DFT results

When amorphous 72.4ZnO-14.9In<sub>2</sub>O<sub>3</sub>-12.6SnO<sub>2</sub> (mol%) is calculated with r2SCAN+rVV10 (remark: a learned potential made the glass), the vibrational specific heat (harmonic, T = 500 K) is 0.492 J g⁻¹ K⁻¹ and the vibrational specific heat (harmonic, T = 600 K) is 0.505 J g⁻¹ K⁻¹.
We ran r2SCAN+rVV10 on amorphous 48.1MgO-19.6Al<sub>2</sub>O<sub>3</sub>-25.3SiO<sub>2</sub>-7Na<sub>2</sub>O (mol%) (remark: a learned potential made the glass) and found that its vibrational specific heat (harmonic, T = 100 K) is 0.286 J g⁻¹ K⁻¹, its vibrational specific heat (harmonic, T = 150 K) is 0.468 J g⁻¹ K⁻¹, its vibrational specific heat (harmonic, T = 200 K) is 0.618 J g⁻¹ K⁻¹, its vibrational specific heat (harmonic, T = 250 K) is 0.737 J g⁻¹ K⁻¹, its vibrational specific heat (harmonic, T = 300 K) is 0.830 J g⁻¹ K⁻¹ and its vibrational specific heat (harmonic, T = 400 K) is 0.959 J g⁻¹ K⁻¹.
When a-Ge<sub>31</sub>Te<sub>37</sub>Se<sub>32</sub> is calculated with r2SCAN+rVV10 (remark: a learned potential made the glass), the vibrational specific heat (harmonic, T = 100 K) is 0.193 J g⁻¹ K⁻¹, the vibrational specific heat (harmonic, T = 150 K) is 0.224 J g⁻¹ K⁻¹, the vibrational specific heat (harmonic, T = 200 K) is 0.239 J g⁻¹ K⁻¹, the vibrational specific heat (harmonic, T = 250 K) is 0.247 J g⁻¹ K⁻¹, the vibrational specific heat (harmonic, T = 300 K) is 0.251 J g⁻¹ K⁻¹ and the vibrational specific heat (harmonic, T = 400 K) is 0.256 J g⁻¹ K⁻¹.
When a-Sb<sub>19</sub>Si<sub>18</sub>Te<sub>63</sub> is calculated with r2SCAN+rVV10 (remark: a learned potential made the glass), the vibrational specific heat (harmonic, T = 500 K) is 0.225 J g⁻¹ K⁻¹ and the vibrational specific heat (harmonic, T = 600 K) is 0.227 J g⁻¹ K⁻¹.
We ran r2SCAN+rVV10 on amorphous 61ZrO<sub>2</sub>-39SiO<sub>2</sub> (mol%) (remark: a learned potential made the glass) and found that its vibrational specific heat (harmonic, T = 500 K) is 0.645 J g⁻¹ K⁻¹ and its vibrational specific heat (harmonic, T = 600 K) is 0.675 J g⁻¹ K⁻¹.
We ran r2SCAN on amorphous Fe<sub>64</sub>Co<sub>18</sub>B<sub>10</sub>Ta<sub>8</sub> alloy (remark: a learned potential made the glass) and found that its vibrational specific heat (harmonic, T = 500 K) is 0.386 J g⁻¹ K⁻¹ and its vibrational specific heat (harmonic, T = 600 K) is 0.391 J g⁻¹ K⁻¹.
When amorphous Si68P17Al15 oxide is calculated with r2SCAN+rVV10 (remark: a learned potential made the glass; the cells have voids), the vibrational specific heat (harmonic, T = 500 K) is 0.969 J g⁻¹ K⁻¹ and the vibrational specific heat (harmonic, T = 600 K) is 1.03 J g⁻¹ K⁻¹.